| Compound | Space group | System | Functional | Result |
|---|---|---|---|---|
| LaGaOSe2 | Pca21 | at 300 kelvin | r²SCAN | cubic forces at classical thermal displacements percent of harmonic 17; four phonon percent of heat carrying phonons scattering 6; tunnelling percent of conductivity 4 |
| BaCu(SeO3)2 | C2/c | at 300 kelvin | r²SCAN | cubic forces at classical thermal displacements percent of harmonic 17; four phonon percent of heat carrying phonons scattering 24; tunnelling percent of conductivity 18 |
| ZnCrN2 | Pna21 | at 600 kelvin | r²SCAN | cubic forces at classical thermal displacements percent of harmonic 25; four phonon percent of heat carrying phonons scattering 12; tunnelling percent of conductivity 3 |
| Rb2Ti(IO3)6 | R-3 | at 300 kelvin | r²SCAN | cubic forces at classical thermal displacements percent of harmonic 16; four phonon percent of heat carrying phonons scattering 12; tunnelling percent of conductivity 31 |
| KLaGeS4 | P21 | at 300 kelvin | r²SCAN+rVV10 | cubic forces at classical thermal displacements percent of harmonic 19; four phonon percent of heat carrying phonons scattering 10; tunnelling percent of conductivity 17 |
| NiCr2S4 | C2/m | at 600 kelvin | r²SCAN | cubic forces at classical thermal displacements percent of harmonic 23; four phonon percent of heat carrying phonons scattering 11; tunnelling percent of conductivity 8 |
| InGeSbO6 | P42nm | at 300 kelvin | r²SCAN | cubic forces at classical thermal displacements percent of harmonic 13; four phonon percent of heat carrying phonons scattering 3; tunnelling percent of conductivity 2 |
| Ba2BiAlO6 | Fm-3m | at 300 K | r²SCAN | cubic forces at classical thermal displacements percent of harmonic 16; four phonon percent of heat carrying phonons scattering 8; tunnelling percent of conductivity 9 |
| silica (SiO2) | I-42d | at 600 kelvin | r²SCAN | cubic forces at classical thermal displacements percent of harmonic 17 |
| fergusonite erbium tantalate | C2/c | at 300 kelvin | r²SCAN | cubic forces at classical thermal displacements percent of harmonic 14; four phonon percent of heat carrying phonons scattering 5; tunnelling percent of conductivity 7 |
| Na2Cr2TiS6 | C2/m | at 600 kelvin | r²SCAN | cubic forces at classical thermal displacements percent of harmonic 26; four phonon percent of heat carrying phonons scattering 18; tunnelling percent of conductivity 24 |
| cerium oxychloride (CeOCl) | P4/nmm | at 300 kelvin | r²SCAN+U | cubic forces at classical thermal displacements percent of harmonic 13; four phonon percent of heat carrying phonons scattering 9; tunnelling percent of conductivity 3 |
| AgCu2PS4 | Pmn21 | at 300 K | r²SCAN | cubic forces at classical thermal displacements percent of harmonic 22; four phonon percent of heat carrying phonons scattering 19; tunnelling percent of conductivity 13 |
| Ca2ZrTiO6 | P21/c | at 300 K | r²SCAN | cubic forces at classical thermal displacements percent of harmonic 15; four phonon percent of heat carrying phonons scattering 10; tunnelling percent of conductivity 19 |
| Ga2ZrI6 | R-3 | at 300 K | r²SCAN+rVV10 | cubic forces at classical thermal displacements percent of harmonic 23; four phonon percent of heat carrying phonons scattering 16; tunnelling percent of conductivity 18 |
| δ1-lithium zinc phosphate | - | at 300 kelvin | r²SCAN | cubic forces at classical thermal displacements percent of harmonic 14; four phonon percent of heat carrying phonons scattering 12; tunnelling percent of conductivity 3 |